Computed values

Compound  Symmetry  Case  Theory  Result
La6ON5  C2/m  -  r2SCAN meta-GGA  Im ε_inter at ħω = 3 eV 3.0; Im ε_inter at ħω = 5 eV 5.5
TaSi2C3  P3m1  uniaxial [0001] strain of +1%  LDA+SOC  theoretical energy gap 0.00 eV
Ba2MnTeSe2  Pnma  -  r²SCAN+rVV10  V_zz(Mn) -1.85 ×10²¹ V/m²; η of the EFG at Mn 0.18; modulus of the manganese nuclear quadrupole coupling e²Qq/h 14.8 MHz; highest zero-field quadrupole resonance frequency of the Mn nuclei 4.40 MHz; V_zz(Te) -12.9 ×10²¹ V/m²; η of the EFG at Te 0.71
ScTe2  Immm  uniaxial [010] strain of +0.5%  r2SCAN meta-GGA  density of states within about 0.2 eV of the Fermi energy 0.305 states/eV per atom; uniaxial stress (tension positive) 0.513 GPa